Crystal; Space group; Theory; Small-sphere absorption in water over the 400–700 nm range [μm²/μm³]; Small-sphere absorption in water over the 700–1350 nm range [μm²/μm³]
La2Ir3Al9; Cmcm; r2SCAN; 9.1; 5.1